{"formula": "Cs4HgS2", "sg": "P3m1", "xc": "r2SCAN+rVV10", "net magnetic moment [μB per atom]": 0.00}
{"formula": "CaBeF4", "sg": "I41/amd", "xc": "DFT-r2SCAN", "net magnetic moment [μB per atom]": 0.00}
{"formula": "LiVO3", "sg": "R3c", "xc": "DFT-PBE", "net magnetic moment [μB per atom]": 0.00}
{"formula": "double half-Heusler Ti2FeNiSb2", "sg": "I-42d", "xc": "DFT-r2SCAN", "net magnetic moment [μB per atom]": 0.00}
{"formula": "Li5V3O8", "sg": "C2/c", "xc": "r2SCAN+U", "remark": "the magnetic order is undecided", "net magnetic moment [μB per atom]": 0.00}
{"formula": "CdMnV2O6", "sg": "Pmma", "xc": "PBE+U", "net magnetic moment [μB per atom]": 0.70}
{"formula": "lead iodide (PbI2)", "sg": "Pnnm", "xc": "r2SCAN+rVV10", "net magnetic moment [μB per atom]": 0.00}
{"formula": "TiZn2", "sg": "Fd-3m", "xc": "DFT-r2SCAN", "net magnetic moment [μB per atom]": 0.45}
{"formula": "LaFeO4", "sg": "I41/amd", "xc": "DFT-PBE", "net magnetic moment [μB per atom]": 0.00}
{"formula": "PtCu", "sg": "P-6m2", "xc": "DFT-r2SCAN", "net magnetic moment [μB per atom]": 0.00}
{"formula": "NaLiSnSe2", "sg": "Pmn21", "xc": "HSEsol", "net magnetic moment [μB per atom]": 0.00}
{"formula": "Sc7Pb3", "sg": "I4/mmm", "xc": "DFT-r2SCAN", "net magnetic moment [μB per atom]": 0.00}
{"formula": "LaMnO4", "sg": "I41/amd", "xc": "DFT-PBE", "net magnetic moment [μB per atom]": 0.00}
{"formula": "KMnF4", "sg": "R-3", "xc": "DFT-r2SCAN", "net magnetic moment [μB per atom]": 0.67}
{"formula": "Li2ScTa2N5", "sg": "C2/m", "xc": "DFT-r2SCAN", "net magnetic moment [μB per atom]": 0.00}
{"formula": "LaCdSbO", "sg": "P4/nmm", "xc": "DFT-r2SCAN", "net magnetic moment [μB per atom]": 0.00}
{"formula": "RbBiFe2O5", "sg": "Pbcn", "xc": "r2SCAN+rVV10", "net magnetic moment [μB per atom]": 0.00}
{"formula": "FeRuTe4", "sg": "P21/c", "xc": "DFT-r2SCAN", "net magnetic moment [μB per atom]": 0.00}
{"formula": "TiWBr6", "sg": "P42/m", "xc": "r2SCAN+U", "remark": "the magnetic order is undecided", "net magnetic moment [μB per atom]": 0.50}
{"formula": "ordered Ga0.5Al1.5O3", "sg": "R3", "xc": "DFT-HSE06", "net magnetic moment [μB per atom]": 0.00}
{"formula": "LuIr2B2", "sg": "Fddd", "xc": "DFT-r2SCAN", "net magnetic moment [μB per atom]": 0.00}
{"formula": "Sc2AsTe", "sg": "P63/mmc", "xc": "DFT-r2SCAN", "net magnetic moment [μB per atom]": 0.00}
{"formula": "PaOSe", "sg": "P4/nmm", "xc": "DFT-r2SCAN", "net magnetic moment [μB per atom]": 0.32}
{"formula": "neptunium trioxide (NpO3)", "sg": "R-3c", "xc": "DFT-r2SCAN", "net magnetic moment [μB per atom]": 0.00}
{"formula": "NbMoO5(OH)", "sg": "P1", "xc": "r2SCANh", "net magnetic moment [μB per atom]": 0.00}
{"formula": "ZnMnSi2O6", "sg": "C2/c", "xc": "r2SCAN+U", "net magnetic moment [μB per atom]": 0.00}
{"formula": "Cd(SCN)2", "sg": "Pm", "xc": "DFT-r2SCAN", "net magnetic moment [μB per atom]": 0.00}
{"formula": "Na2CuTaSe4", "sg": "P-42m", "xc": "DFT-HSE06", "net magnetic moment [μB per atom]": 0.00}
{"formula": "NbS2Cl2", "sg": "C2/m", "xc": "r2SCAN+D3", "net magnetic moment [μB per atom]": 0.00}
{"formula": "TaWSi4", "sg": "Cmmm", "xc": "DFT-r2SCAN", "net magnetic moment [μB per atom]": 0.00}
{"formula": "iridium pentafluoride (IrF5)", "sg": "C2221", "xc": "DFT-r2SCAN", "net magnetic moment [μB per atom]": 0.00}
{"formula": "YCo5", "sg": "P6/mmm", "xc": "DFT-r2SCAN", "net magnetic moment [μB per atom]": 1.32, "expt.": "saturation moment per atom 1.35 μB"}